Simulation summary

When the (10-10) face of Zr6SiSb2 (P-62m) (Zr-terminated, with Sb beneath) is calculated with r²SCAN, the shift of the outer Zr atoms toward the vacuum, relative to the slab midplane is -0.28 angstrom.
When the (1 0 1) face of Ti2VPd (P4/mmm) (terminated by a half-occupied layer of V, with Ti beneath) is calculated with r²SCAN, the shift of the outer V atoms toward the vacuum, relative to the slab midplane is -0.21 angstrom.
When the (010) surface of Al2HfO5 (Cmcm) (ending in 2 O over 2 Al) is calculated with r²SCAN, the shift of the outer O atoms toward the vacuum, relative to the slab midplane is 0.02 angstrom.
When the (0 0 1) face of LiZn(SO4)F (Pnma) (terminated by 2 O, with Zn beneath) is calculated with r²SCAN, the shift of the outer O atoms toward the vacuum, relative to the slab midplane is -0.01 angstrom.
We ran r²SCAN on the (10-11) face of CeGa2 (P6/mmm) (Ga-terminated, with Ce beneath) and found that its shift of the outer Ga atoms toward the vacuum, relative to the slab midplane is -0.17 angstrom.
We ran r²SCAN on the (0 0 1) face of Ag5(PO4)Se (P4/nmm) (Se-terminated, with 4 Ag beneath) and found that its shift of the outer Se atoms toward the vacuum, relative to the slab midplane is -0.01 angstrom.
We ran r²SCAN on the (1 1 1) face of Na3NiH5 (Cmcm) (Na-terminated, with Na and 2 H beneath) and found that its shift of the outer Na atoms toward the vacuum, relative to the slab midplane is -0.38 angstrom.
When the (1 0 2) face of Magnéli phase V6O11 (terminated by a half-occupied layer of O, with a half-occupied layer of O and 2 O beneath) is calculated with r²SCAN, the shift of the outer O atoms toward the vacuum, relative to the slab midplane is -0.01 angstrom.